Computed values

Calculations on tetragonal VTaS<sub>5</sub> (I4mm, no. 107) with PET-MAD-S 1.6 (machine-learned potential) yield a unit cell volume (Z = 2) of 442.6 Å³ and a volume per atom of 31.62 Å³. With PBE, we obtain for hcp magnesium metal a unit cell volume of 45.63 Å³, a number of atoms in the cell of 2 and a volume per atom of 22.82 Å³. With PBE, we obtain for cubic magnesium germanide a unit cell volume of 265.3 Å³, a number of atoms in the cell of 12 and a volume per atom of 22.10 Å³. With PBEsol, we obtain for monoclinic Pt<sub>3</sub>CoW<sub>2</sub>Ti<sub>2</sub>Si<sub>8</sub> (C2/m, no. 12) a unit cell volume of 451.9 Å³, a number of formula units Z of 2 and a volume per atom of 14.12 Å³. Calculations on rhombohedral Ru<sub>2</sub>N (R-3m, no. 166) with PBE yield a unit cell volume (hexagonal axes) of 101.6 Å³, a number of atoms in the cell of 9 and a volume per atom of 11.28 Å³. Calculations on rhombohedral Hg<sub>5</sub>Se<sub>2</sub>Te<sub>3</sub> (R3m, no. 160) with PBE yield a unit cell volume (hexagonal axes) of 1034 Å³, a number of formula units Z of 3 and a volume per atom of 34.47 Å³. With PBEsol, we obtain for wurtzite mercuric selenide (remark: doubtful) a unit cell volume (4 atoms) of 116.2 Å³. With r2SCAN, we obtain for tetragonal ZnRb<sub>2</sub>GeTe<sub>4</sub> (I-42m, no. 121) a unit cell volume of 555.5 Å³, a number of atoms in the cell of 16 and a volume per atom of 34.72 Å³. With r2SCAN, we obtain for tetragonal SnPt<sub>6</sub>Cr (P4/mmm, no. 123) a unit cell volume of 124.6 Å³ and a number of formula units Z of 1. With PBEsol, we obtain for indium(III) antimonide a unit cell volume (8 atoms) of 277.6 Å³ and a volume per atom of 34.70 Å³. With r2SCAN+U, we obtain for tetragonal NbNiLiO<sub>4</sub> (P4<sub>3</sub>22, no. 95) a unit cell volume (28 atoms) of 303.2 Å³. With vdW-DF2, we obtain for NaGeCl3 (R3c) a unit cell volume (hexagonal axes, Z = 6) of 834.5 Å³.